DFT results

compound & symmetry & theory & result \\
\hline
AgCdInSe3 & Cm & r2SCAN+rVV10 & unit-cell volume 334.8 Å³; number of formula units Z 2 \\
Co2GaGe2 & P-3m1 & SCAN & unit-cell volume (Z = 1) 66.30 Å³ \\
Cd3ZnSeTe3 & R3m & AM05 & cell volume V (hexagonal axes) 746.3 Å³; number of formula units Z 3 \\
Zn2TaN3 & P31m & HSE & cell volume 154.4 Å³; number of formula units Z 2 \\